Simulation summary

trigonal K2GeF6 by r2SCAN with HSE06 band edges (remark: only lower bounds) → n-type doping limit below the CBM 1.51 eV
Sr4CaTe5 [I4/mmm] by DFT (PBEsol) → reciprocal of the direction-averaged inverse hole effective mass 0.325 m0, Voigt–Reuss–Hill shear modulus 22.35 GPa, E_Hill 55.69 GPa, elastic stiffness coefficient c11 64.54 GPa, elastic stiffness coefficient c12 33.80 GPa
LiAuO2 [I4122] by DFT (r2SCAN) → average QTAIM atomic volume of Li 3.1 Å3, average QTAIM atomic volume of Au 18.5 Å3, average QTAIM atomic volume of O 12.7 Å3
AlCo2 [Fd-3m] by TASK → total magnetic moment per atom 1.14 μB per atom
half-Heusler YbPdSb by DFT (r2SCAN) → relative change in magnetic moment per unit volumetric strain, (dM/M)/(dV/V) -0.81, B 83.9 GPa
SrCdSi2P4 [I-4] by hybrid DFT (HSE06) → calculated energy band gap 1.00 eV
Hf3TiSn2C2 [P3m1] by DFT (r2SCAN) → plasma energy 4.86 eV, square root of the mean-square Fermi velocity 6.27 ×10⁵ m/s, figure of merit ρ0λ 14.3 ×10⁻¹⁶ Ω m², minimum plasma frequency 3.04 eV, maximum plasma frequency 5.55 eV, ρλ along the most favorable axis 11.3 ×10⁻¹⁶ Ω m²
GaGe2SbTe6 [R3] by r2SCAN+rVV10 → elastic shear modulus 15 GPa, elastic modulus 38 GPa
HfTa2C2 [Immm] by DFT (r2SCAN) → shortest Ta–C bond length 2.17 angstrom, shortest Hf–C bond length 2.30 angstrom
CdZnSi2P4 [I-4], CB electrons by r2SCAN+SOC → 900 K Seebeck coefficient when doped to 1e+18 carriers per cubic centimeter -647 μV K⁻¹, 900 K Seebeck coefficient when doped to 1e+19 carriers per cubic centimeter -450 μV K⁻¹, 900 K Seebeck coefficient when doped to 1e+20 carriers per cubic centimeter -261 μV K⁻¹, 900 K Seebeck coefficient when doped to 1e+21 carriers per cubic centimeter -111 μV K⁻¹
Ni2Fe3V(PO4)6 [R3] by r2SCAN+U → Pugh's ratio B/G 2.36, longitudinal elastic wave velocity (vl) 8.00 km/s, transverse wave speed cT 4.16 km/s, vm 4.65 km/s, Debye temperature 608 K, minimal lattice thermal conductivity (k_min) 1.7 W/(m·K)
AgMg2InTe4(110) slab [I-42m], top layer AgInTe2, then Mg2Te2, from the bulk band edges by hybrid DFT (HSE06) → CBM depth below vacuum 3.90 eV
CsFe2S3 [Cmcm] by r2SCAN+rVV10 and HSE06 → band center of the strongest IR absorption 329 cm^-1, IR intensity of the most intense mode 495 km/mol, total infrared absorption intensity 906 km/mol, ωLO,max 415 cm^-1
C11H10N2O5 [P-1] by r2SCAN+rVV10 shifted to the HSE06 gap → real part of the refractive index at 589 nm with the electric field 28° off the b axis 1.58, refractive index at 589 nm for light polarized almost perpendicular to the bc plane 1.88, 589 nm refractive index for polarization 25° off the c-axis 1.91
CoSn2 [I4/mcm], -3% uniaxial strain along [110] by DFT (PBEsol) → lowest zone-center optical phonon frequency (negative if imaginary) 103.3 cm^-1
hexagonal Nb2GaC(0001) on rhombohedral RbLuSe2(0001) by r2SCAN+rVV10 → minimum distance across the interface d_min 3.73 angstrom, interfacial dipole 3.12 eV
Pmc21 AlInN2(100) [wurtzite (11-20)] on Pca21 Bi2MoO6(110) by r2SCAN+rVV10 → ideal work of separation 1.53 J/m², minimum distance across the interface d_min 1.79 angstrom, interfacial dipole 0.40 eV
Sr2WO5 [C2/c] by DFT (r2SCAN) → electron band mass 1.00 m0
La6Co2N [C2/m], (010) surface, 5.7 Å film by WC (remark: doubtful: it includes the strain energy of another functional's geometry) → γ_surf 0.97 J/m²
Bi2Ge2O7 [C2/m] by DFT (r2SCAN) → formation enthalpy -1.58 eV per atom
α-V5As3 by DFT (r2SCAN) (remark: metallic, and in good metals electrons carry most of the heat) → Pugh's ratio B/G 1.28, longitudinal elastic wave velocity (vl) 5.75 km/s, transverse wave speed cT 3.56 km/s, vm 3.93 km/s, Debye temperature 487 K, minimal lattice thermal conductivity (k_min) 1.2 W/(m·K)
Bi4Te3Se3 [R3m] by r2SCAN+rVV10 shifted to the HSE06 gap → refractive index perpendicular to the c axis at 589 nm 6.83, refractive index n in the crystallographic c direction at λ = 589 nm 5.54
SbTe [P-3m1] by r2SCAN+rVV10 → rms displacement of Sb along c at 298 K 0.148 angstrom, Sb RMS displacement ⊥ c at 298 K 0.110 angstrom, rms displacement of Te along c at 298 K 0.118 angstrom, Te RMS displacement ⊥ c at 298 K 0.100 angstrom
La6As4P [Cmcm] by r2SCAN+rVV10 → centre of gravity of the occupied As 4p states with respect to the Fermi energy -2.47 eV, number of electrons in occupied 3p states per P atom 3.9, centre of gravity of the occupied P 3p states with respect to the Fermi energy -2.68 eV